Computed values

| Formula | Space group | Theory | Remark | Result |
|---|---|---|---|---|
| BaIn2Ga | Amm2 | DFT-r2SCAN | elastically unstable | elastic stiffness constant C44 20.0 GPa; elastic stiffness constant C55 -31.3 GPa; elastic stiffness constant C66 14.1 GPa |
| gadolinium cobalt chloride Gd6CoCl10 | No. 2 | r²SCAN+rVV10 | - | elastic stiffness constant C24 -4.4 GPa; elastic stiffness constant C25 -2.8 GPa; elastic stiffness constant C26 -9.9 GPa; elastic stiffness constant C34 -7.9 GPa; elastic stiffness constant C35 -9.7 GPa; elastic stiffness constant C36 6.4 GPa |
| bismuth iron oxide Bi25FeO39 | No. 1 | r²SCAN+U | - | elastic stiffness constant C11 79.8 GPa; elastic stiffness constant C12 28.1 GPa; elastic stiffness constant C13 39.6 GPa; elastic stiffness constant C22 84.9 GPa; elastic stiffness constant C23 26.4 GPa; elastic stiffness constant C33 92.1 GPa |
| gadolinium yttrium oxide GdYO2 | No. 194 | DFT-r2SCAN | - | elastic stiffness constant C11 168 GPa; elastic stiffness constant C12 59.8 GPa; elastic stiffness constant C13 72.5 GPa; elastic stiffness constant C33 259 GPa; elastic stiffness constant C44 42.6 GPa |
| manganese vanadium sulfide MnV2S4 | No. 12 | DFT-r2SCAN | - | elastic stiffness constant C44 59.2 GPa; elastic stiffness constant C55 50.0 GPa; elastic stiffness constant C66 34.8 GPa; elastic stiffness constant C15 -8.1 GPa; elastic stiffness constant C25 0.1 GPa; elastic stiffness constant C35 -10.1 GPa |
| La-Mg-Au-Sn compound La3Mg2Au3Sn | No. 38 | DFT-r2SCAN | - | elastic stiffness constant C44 25.2 GPa; elastic stiffness constant C55 30.6 GPa; elastic stiffness constant C66 35.0 GPa |
| Sc-Ru-Ga compound ScRuGa | No. 74 | DFT-r2SCAN | - | elastic stiffness constant C44 65.8 GPa; elastic stiffness constant C55 88.9 GPa; elastic stiffness constant C66 56.5 GPa |
| Mg-In-Bi compound MgIn3Bi | No. 2 | r²SCAN+rVV10 | - | elastic stiffness constant C11 53.9 GPa; elastic stiffness constant C12 39.5 GPa; elastic stiffness constant C13 29.4 GPa; elastic stiffness constant C22 55.8 GPa; elastic stiffness constant C23 37.1 GPa; elastic stiffness constant C33 48.3 GPa |
| huntite-type GdFe3(BO3)4 | - | r²SCAN+U | - | elastic stiffness constant C11 337 GPa; elastic stiffness constant C12 188 GPa; elastic stiffness constant C13 111 GPa; elastic stiffness constant C33 214 GPa; elastic stiffness constant C44 50.3 GPa; elastic stiffness constant C14 28.6 GPa |
| SbP2 | No. 12 | r²SCAN+rVV10 | - | elastic stiffness constant C11 39.2 GPa; elastic stiffness constant C12 -2.0 GPa; elastic stiffness constant C13 11.3 GPa; elastic stiffness constant C22 183 GPa; elastic stiffness constant C23 11.3 GPa; elastic stiffness constant C33 58.5 GPa |
| tantalum ruthenium boride TaRuB | No. 55 | DFT-r2SCAN | - | elastic stiffness constant C44 209 GPa; elastic stiffness constant C55 212 GPa; elastic stiffness constant C66 174 GPa |
| manganese scandium indium sulfide MnScInS4 | No. 74 | DFT-r2SCAN | - | elastic stiffness constant C11 117 GPa; elastic stiffness constant C12 43.3 GPa; elastic stiffness constant C13 65.7 GPa; elastic stiffness constant C22 129 GPa; elastic stiffness constant C23 63.5 GPa; elastic stiffness constant C33 97.5 GPa |
| Mn-Au-Zn compound MnAu3Zn | No. 11 | DFT-r2SCAN | - | elastic stiffness constant C11 185 GPa; elastic stiffness constant C12 83.1 GPa; elastic stiffness constant C13 125 GPa; elastic stiffness constant C22 183 GPa; elastic stiffness constant C23 105 GPa; elastic stiffness constant C33 184 GPa |
| SrAlGeH | No. 156 | DFT-r2SCAN | - | elastic stiffness constant C11 144 GPa; elastic stiffness constant C12 36.2 GPa; elastic stiffness constant C13 20.7 GPa; elastic stiffness constant C33 71.9 GPa; elastic stiffness constant C44 41.9 GPa; elastic stiffness constant C14 -15.2 GPa |
| Mn2(CO3)3 | No. 1 | r²SCAN+U | - | elastic stiffness constant C45 -3.2 GPa; elastic stiffness constant C46 0.8 GPa; elastic stiffness constant C56 -0.5 GPa |
| Ba3Te2Se | No. 164 | r²SCAN+rVV10 | - | elastic stiffness constant C11 59.8 GPa; elastic stiffness constant C12 18.5 GPa; elastic stiffness constant C13 26.2 GPa; elastic stiffness constant C33 52.1 GPa; elastic stiffness constant C44 29.0 GPa; elastic stiffness constant C14 11.0 GPa |
| Ta-Rh-Au compound TaRhAu2 | No. 51 | DFT-r2SCAN | - | elastic stiffness constant C11 237 GPa; elastic stiffness constant C12 166 GPa; elastic stiffness constant C13 132 GPa; elastic stiffness constant C22 213 GPa; elastic stiffness constant C23 165 GPa; elastic stiffness constant C33 258 GPa |
| La4PtAsTe2 | No. 10 | r²SCAN+rVV10 | - | elastic stiffness constant C11 87.9 GPa; elastic stiffness constant C12 45.8 GPa; elastic stiffness constant C13 45.3 GPa; elastic stiffness constant C22 103 GPa; elastic stiffness constant C23 49.8 GPa; elastic stiffness constant C33 92.2 GPa |
| barium palladium silver germanide Ba2Pd6AgGe | No. 12 | DFT-r2SCAN | - | elastic stiffness constant C11 109 GPa; elastic stiffness constant C12 58.9 GPa; elastic stiffness constant C13 56.7 GPa; elastic stiffness constant C22 119 GPa; elastic stiffness constant C23 53.5 GPa; elastic stiffness constant C33 104 GPa |
| Rh-Ir-Sn compound Rh2IrSn4 | No. 12 | DFT-r2SCAN | - | elastic stiffness constant C44 46.0 GPa; elastic stiffness constant C55 35.1 GPa; elastic stiffness constant C66 61.5 GPa; elastic stiffness constant C15 -2.2 GPa; elastic stiffness constant C25 -9.3 GPa; elastic stiffness constant C35 35.5 GPa |
| Sr-Ag-Al compound Sr3Ag4Al2 | No. 12 | DFT-r2SCAN | - | elastic stiffness constant C11 56.7 GPa; elastic stiffness constant C12 29.9 GPa; elastic stiffness constant C13 27.9 GPa; elastic stiffness constant C22 88.0 GPa; elastic stiffness constant C23 23.2 GPa; elastic stiffness constant C33 67.6 GPa |
| Ti2Ni2Al | P4/mbm | DFT-r2SCAN | - | elastic stiffness constant C11 253 GPa; elastic stiffness constant C12 127 GPa; elastic stiffness constant C13 116 GPa; elastic stiffness constant C33 246 GPa; elastic stiffness constant C44 82.4 GPa; elastic stiffness constant C66 88.9 GPa |
| BiIrTe | P213 | DFT-r2SCAN | - | elastic stiffness constant C11 242 GPa; elastic stiffness constant C12 59.0 GPa; elastic stiffness constant C44 65.2 GPa |
| cesium titanium sulfide Cs2Ti2S9 | No. 146 | r²SCAN+rVV10 | - | elastic stiffness constant C15 -0.1 GPa |
| Al2Si2O7 | No. 12 | DFT-r2SCAN | - | elastic stiffness constant C11 244 GPa; elastic stiffness constant C12 161 GPa; elastic stiffness constant C13 146 GPa; elastic stiffness constant C22 334 GPa; elastic stiffness constant C23 155 GPa; elastic stiffness constant C33 398 GPa |
| Hf-Mo-Mn compound HfMo2Mn9 | No. 8 | DFT-r2SCAN | - | elastic stiffness constant C44 80.4 GPa; elastic stiffness constant C55 87.0 GPa; elastic stiffness constant C66 77.5 GPa; elastic stiffness constant C15 -0.5 GPa; elastic stiffness constant C25 3.3 GPa; elastic stiffness constant C35 -5.6 GPa |
| Zr-V-Mo compound Zr2VMo3 | No. 166 | DFT-r2SCAN | - | elastic stiffness constant C11 278 GPa; elastic stiffness constant C12 157 GPa; elastic stiffness constant C13 136 GPa; elastic stiffness constant C33 262 GPa; elastic stiffness constant C44 50.6 GPa; elastic stiffness constant C14 1.9 GPa |
| yellow-phase RbPbI3 | - | r²SCAN+rVV10 | - | elastic stiffness constant C11 19.4 GPa; elastic stiffness constant C12 15.0 GPa; elastic stiffness constant C13 12.1 GPa; elastic stiffness constant C22 27.5 GPa; elastic stiffness constant C23 11.8 GPa; elastic stiffness constant C33 27.8 GPa |
| calcium manganese rhodium arsenide CaMnRhAs2 | No. 119 | DFT-r2SCAN | - | elastic stiffness constant C11 137 GPa; elastic stiffness constant C12 51.4 GPa; elastic stiffness constant C13 57.9 GPa; elastic stiffness constant C33 71.4 GPa; elastic stiffness constant C44 20.9 GPa; elastic stiffness constant C66 38.7 GPa |
| Mg-Pt-Al-Sn compound Mg3PtAl3Sn2 | No. 189 | DFT-r2SCAN | - | elastic stiffness constant C11 120 GPa; elastic stiffness constant C12 47.3 GPa; elastic stiffness constant C13 45.5 GPa; elastic stiffness constant C33 132 GPa; elastic stiffness constant C44 33.9 GPa |
| FeAl2 | Fddd | DFT-r2SCAN | - | elastic stiffness constant C44 50.8 GPa; elastic stiffness constant C55 76.0 GPa; elastic stiffness constant C66 71.2 GPa |
| Na2Cd3(P2O7)2 | No. 2 | DFT-r2SCAN | - | elastic stiffness constant C45 9.0 GPa; elastic stiffness constant C46 -0.7 GPa; elastic stiffness constant C56 5.1 GPa |